[r2SCAN+rVV10] ZrS2(0001)/Cs2SnCl6(111): work of interfacial separation = 0.258 J m⁻², shortest nearest-neighbour distance across the interface = 3.68 angstrom, interface dipole Δ = 0.224 eV
[r2SCAN+rVV10] amorphous Te59As30Ge11 (remark: a learned potential made the glass): harmonic specific heat at 100 K = 0.182 J/g·K, harmonic specific heat at 150 K = 0.208 J/g·K, harmonic specific heat at 200 K = 0.219 J/g·K, harmonic specific heat at 250 K = 0.225 J/g·K, harmonic specific heat at 300 K = 0.228 J/g·K, harmonic specific heat at 400 K = 0.231 J/g·K
[DFT-r2SCAN] Ca6Ba in C2/m, No. 12: stiffness coefficient c11 = 21.0 GPa, stiffness coefficient c12 = 12.5 GPa, stiffness coefficient c13 = 12.1 GPa, stiffness coefficient c22 = 31.8 GPa, stiffness coefficient c23 = 0.6 GPa, stiffness coefficient c33 = 31.4 GPa
[DFT-r2SCAN] In2Mg2Ca2N in I41/amd, No. 141: modulus of rigidity = 41.5 GPa, modulus of elasticity in tension = 99.8 GPa, Poisson ratio (ν) = 0.20, crystallographic density D_x = 4.12 g/cc, B = 56.0 GPa, universal anisotropic index = 0.58
[DFT-r2SCAN] Mg2NaIO6 in Pnnm, No. 58: Mg quadrupolar coupling constant C_Q (absolute value) = 4.51 MHz, frequency of the uppermost Mg NQR line = 1.34 MHz, EFG tensor eigenvalue V_zz for I = -2.79 ×10²¹ V/m², η of the EFG at I = 0.31, I quadrupolar coupling constant C_Q (absolute value) = 46.4 MHz, frequency of the uppermost I NQR line = 13.7 MHz
[DFT-r2SCAN] HfAuF6 in I4/mmm, No. 139: electron DOS effective mass = 1.0 m_0, conduction-band effective DOS at 300 K = 2.6e+19 cm⁻³, ΔE to next CB (same spin) = 3.40 eV, energy of the opposite-spin conduction band minimum above the CBM = 3.17 eV, effective mass of a hole (m*_h) = 1.4 m_0, hole density-of-states effective mass = 4.3 m_0
[r2SCAN+rVV10] C13H17BrClNO2 in P21, No. 4: Br quadrupolar coupling constant C_Q (absolute value) = 519 MHz, frequency of the uppermost Br NQR line = 259 MHz, EFG tensor eigenvalue V_zz for Cl = 33.6 ×10²¹ V/m², η of the EFG at Cl = 0.05, Cl quadrupolar coupling constant C_Q (absolute value) = 66.4 MHz, frequency of the uppermost Cl NQR line = 33.2 MHz
[DFT-PBEsol] ordered GaAs0.4Sb0.6 in Imm2, No. 44: lowest Γ-point phonon frequency excluding acoustic modes (imaginary reported as negative) = 47.84 cm-1
[DFT-PBEsol] VTa2SiC4 in P3m1, No. 156: E_f = 0.10 eV atom⁻¹
[DFT-r2SCAN] Hf2Pd3CuAl2 in P3m1: volume per atom = 16.4 Å^3/atom
[DFT-r2SCAN] Sc5Ga in Cmmm: logarithmic derivative of the magnetic moment with respect to volume = 0.88, B = 62.7 GPa
[DFT-HSE06] AgBiO(SeO4) in C2/c: theoretical smallest valence-to-conduction band separation at the same k-point = 1.86 eV, theoretical fundamental gap including spin–orbit effects = 1.43 eV, theoretical lowest direct bandgap including spin-orbit interaction = 1.55 eV
[PET-OMAD-S (machine-learned potential)] Cd3BeSe4 in I-42m, No. 121: volume per atom = 24.7 Å^3/atom
[DFT-HSE06] ErRbS2 in R-3m, No. 166, +2% uniaxial strain along [1-100], other dimensions held (remark: doubtful: the k-points may have missed a band edge, or a crossing of bands): theoretical VBM–CBM gap = 3.35 eV
[DFT-r2SCAN] CoCaP in P4/nmm, No. 129: T_C = 119 K, mean-field critical temperature = 161 K, asymptotic Curie temperature = 161 K, magnon bandwidth = 252 meV
[DFT-r2SCAN] AmCs4O4 in C2/m, No. 12: magnetization = 0.26 T
[r2SCAN+U] MnHfF6 in R-3, at 300 K: lattice thermal conductivity κ_L = 1.7 W/(m·K), isotopically pure lattice thermal conductivity = 1.7 W/(m·K), lattice thermal conductivity at a crystallite size of 100 nm = 1.6 W/(m·K), lattice thermal diffusivity α_L = 0.79 mm²/s, volumetric heat capacity at constant volume = 2.19 MJ/(m³ K), anharmonic phonon line width in % of frequency (heat-capacity-weighted average) = 6.8
[r2SCAN+rVV10] Fm-3m NiSi2(111) on P63/mmc Mg(0001): work of interfacial separation = 1.66 J m⁻², shortest nearest-neighbour distance across the interface = 2.58 angstrom, contact potential difference V_CPD = 0.758 eV
[r2SCAN shifted to the HSE06 gap] YAs2O4Cl in P4212, No. 90: long-wavelength limit of the optical refractive index n_∞ = 2.09, high-frequency dielectric constant ε_∞ = 4.36, 589 nm refractive index = 2.15, Δn (long-wavelength limit) = 0.063, birefringence value (Δn) at λ = 589 nm = 0.072, Abbe coefficient = 25
[r2SCAN with HSE06 band edges] melilite-type MgSr2Ge2O7, oxygen-site nitrogen, site 2c at 0 0.5 0.82: number of unpaired spins in charge state +3 = 0.00, number of unpaired spins in charge state +2 = 1, number of unpaired spins in charge state +1 = 0.00, number of unpaired spins in charge state 0 = 1, number of unpaired spins in charge state -1 = 0.00
[HSE06+SOC] Rb2TeSe2 in Cmc21, No. 36, electrons in the conduction band: Seebeck coefficient at 600 K and a carrier concentration of 1e+18 cm⁻³ = -577 μV K⁻¹, Seebeck coefficient at 600 K and a carrier concentration of 1e+19 cm⁻³ = -379 μV K⁻¹, Seebeck coefficient at 600 K and a carrier concentration of 1e+20 cm⁻³ = -184 μV K⁻¹, Seebeck coefficient at 600 K and a carrier concentration of 1e+21 cm⁻³ = -44 μV K⁻¹
[DFT-r2SCAN] Ga5Eu3 in Cmcm, No. 63: Drude plasma energy ħΩ_p = 1.76 eV, root-mean-square Fermi velocity = 2.30 ×10⁵ m/s, ρ_0λ product = 39.3 ×10⁻¹⁶ Ω m², minimum unscreened plasma frequency = 1.15 eV, highest plasma frequency ω_p in any direction = 2.40 eV, resistivity–mean free path product along the best axis = 21.7 ×10⁻¹⁶ Ω m²
[DFT-r2SCAN] Mo2SmTlO8 in P4/nnc, No. 126: high-frequency dielectric constant ε_∞ = 4.02, phonon contribution to the static permittivity = 10.4, RI = 2.00, double refraction = 0.016, below-gap reflectance = 0.112, clamped-ion polarisability = 22.2 Å³ per formula unit
[DFT-r2SCAN] Al3CoTi2 in R-3m, No. 166: volume per atom = 14.8 Å^3/atom